{"compound": "Na2ZrBr6", "space_group": "R-3", "method": "HSE06 hybrid DFT", "calculated band gap [eV]": 3.9}
{"compound": "KHg2RuCl8", "space_group": "P-1", "method": "r2SCAN+rVV10", "density-of-states mass of conduction electrons [m_e]": 20, "effective density of states for electrons at T = 300 K [cm⁻³]": 2.2e+21, "ΔE to next CB (same spin) [eV]": 1.17, "hole eff. mass [m_e]": 5.1, "m*_DOS,h [m_e]": 8.4, "Nv at 300 K [cm⁻³]": 6.1e+20}
{"compound": "orthorhombic ordered Sn0.2Ge0.8Se", "space_group": "No. 71", "system": "uniaxially strained by -2% along [001]", "method": "r2SCAN meta-GGA", "longest Se–neighbour distance in the first coordination sphere [Å]": 2.939}
{"compound": "monoclinic MoNaSi2O6", "space_group": "No. 15", "method": "HSE06 hybrid DFT", "calculated band gap [eV]": 3.8}